{"compound": "hafnon (hafnium(IV) silicate)", "system": "P replacing Si", "method": "hybrid DFT (HSE06)", "net spin magnetic moment m_s at defect charge +1 [μ_B]": 0, "net spin magnetic moment m_s at defect charge -1 [μ_B]": 0}